DFT results

GGA-PBE run on Sn4Se3S (Pm-3m) finished: unit cell volume = 216.5 Å³, number of atoms in the cell = 8, volume per atom = 27.07 Å³
revTPSS run on HfCoNiSi2 (I-4m2) finished: unit cell volume = 130.4 Å³, number of atoms in the cell = 10, volume per atom = 13.04 Å³
r²SCAN run on Hf9Zr (P-6m2) finished: unit cell volume = 224.8 Å³, number of formula units Z = 1
PET-OMat-S (machine-learned potential) run on WCo (Pm-3m) finished: unit cell volume = 27.15 Å³, number of atoms in the cell = 2
PET-OMat-S (machine-learned potential) run on EuSrAg2As2 (P-3m1) finished: unit cell volume = 149.0 Å³, number of formula units Z = 1
r2SCAN+rVV10 run on (C4H6O4)(CH4N2S)2 (P-1) finished: unit cell volume = 296.7 Å³, number of atoms in the cell = 30
r2SCAN+rVV10 run on ZnPdGa2Te5 (P3m1) finished: unit cell volume = 258.8 Å³, number of atoms in the cell = 9, volume per atom = 28.75 Å³
MACE-MPA-0 (machine-learned potential) run on BaSnO2Se (P4/mmm) finished: unit cell volume = 102.9 Å³, number of atoms in the cell = 5, volume per atom = 20.57 Å³
r²SCAN run on Zr5AgSn3 (P6_3/mcm) finished: unit cell volume = 391.7 Å³, number of formula units Z = 2
r²SCAN run on ScAuSi (F-43m) finished: unit cell volume = 233.4 Å³, number of atoms in the cell = 12
r²SCAN run on Sc4AgCd3 (P4/mmm) finished: unit cell volume = 170.8 Å³, number of formula units Z = 1
GGA-PBE run on YNb (Pm-3m) finished: unit cell volume = 46.93 Å³, number of formula units Z = 1
MACE-MPA-0 (machine-learned potential) run on Ge2ZrHfO6 (P4/mmm) finished: unit cell volume = 141.2 Å³, number of atoms in the cell = 10
MACE-MPA-0 (machine-learned potential) run on AgHgPS2O2 (C2) finished: unit cell volume = 288.2 Å³, number of atoms in the cell = 14, volume per atom = 20.59 Å³
r²SCAN run on Ta2CrRuN2 (P4mm) finished: unit cell volume (6 atoms) = 68.75 Å³, volume per atom = 11.46 Å³
HSE run on Ba2ScBiHf2O9 (Cmmm) finished: unit cell volume = 420.2 Å³, number of formula units Z = 2, volume per atom = 14.01 Å³
GGA-PBE run on ErTi3Bi4 (Fmmm) finished: unit cell volume = 1518 Å³, number of atoms in the cell = 64
GGA-PBEsol run on MnFePt2Ni4 (Pmm2) finished: unit cell volume (Z = 1) = 96.58 Å³
PBE+U run on ErVO4 (I41/amd) finished: unit cell volume = 319.7 Å³, number of formula units Z = 4
r²SCAN run on YZn10Al2 (Fmmm) finished: unit cell volume (Z = 4) = 805.5 Å³
r²SCAN run on AuSbTe (C2/c) finished: unit cell volume = 682.3 Å³, number of atoms in the cell = 24
SevenNet-0+D3(BJ) (machine-learned potential) run on Rb2SrCaAsP (Pm) finished: unit cell volume = 414.6 Å³, number of formula units Z = 2
r2SCAN+rVV10 run on WB4 (P63/mmc) finished: unit cell volume = 82.30 Å³, number of formula units Z = 2, volume per atom = 8.230 Å³
MACE-MPA-0 (machine-learned potential) run on AuPO4 (I-4) finished: unit cell volume (12 atoms) = 162.1 Å³
r²SCAN run on Nb6FeRh (Pm-3) finished: unit cell volume = 134.9 Å³, number of formula units Z = 1
r²SCAN run on TiNi5Cu2 (I4/mmm) finished: unit cell volume (Z = 2) = 178.4 Å³
PET-OMAD-S (machine-learned potential) run on Ca4GeTe4Se (I4) finished: unit cell volume (Z = 2) = 590.2 Å³
r2SCAN+D3(BJ)-ATM run on Ba4SiGe (R-3m) finished: unit cell volume (hexagonal axes) = 756.5 Å³, number of formula units Z = 3
rev-vdW-DF2 run on ZrMoCl4 (P2/m) finished: unit cell volume (Z = 1) = 118.7 Å³
GGA-PBEsol run on PdPt2Au2Ag (Amm2) finished: unit cell volume = 189.8 Å³, number of formula units Z = 2, volume per atom = 15.81 Å³
PET-OMat-S (machine-learned potential) run on Zr2FeZn (P4/mmm) finished: unit cell volume = 69.53 Å³, number of atoms in the cell = 4, volume per atom = 17.38 Å³
PBEsol+D3 run on CaGaH5 (F-43m) finished: unit cell volume = 254.5 Å³, number of atoms in the cell = 28, volume per atom = 9.090 Å³